compound; case; functional; remark; result
amorphous ZnSnO (atomic ratio Zn:Sn:O = 20:20:60); La substitutional on Sn, arithmetic mean over sites; HSE06; "this method missed its lab check; a learned potential made the glass; often inside a band"; "vertical level above valence band (charge 0 to -1) 2.47 eV; vertical level below conduction band (charge 0 to -1) 0.00 eV"
amorphous HfSiNO (atomic ratio Hf:Si:N:O = 18.2:18.2:18.2:45.5); F substitutional on N, arithmetic mean over sites; HSE06; "this method missed its lab check in oxides; a learned potential made the glass; only 1 of 6 sites gave a value"; "vertical level above valence band (charge +2 to +1) 4.06 eV; vertical level below conduction band (charge +2 to +1) 0.58 eV"
amorphous LaHfO (atomic ratio La:Hf:O = 18.2:18.2:63.6); Ru substitutional on Hf, arithmetic mean over sites; HSE06; "this method missed its lab check; a learned potential made the glass"; "vertical level above valence band (charge -2 to -1) 2.30 eV; vertical level below conduction band (charge -2 to -1) 3.03 eV"
amorphous Si3N4; V on Si's site, mean over sites; HSE06; "this method missed its lab check in oxides; a learned potential made the glass; only 2 of 6 sites gave a value"; "vertical level above valence band (charge -2 to -1) 2.45 eV; vertical level below conduction band (charge -2 to -1) 1.56 eV"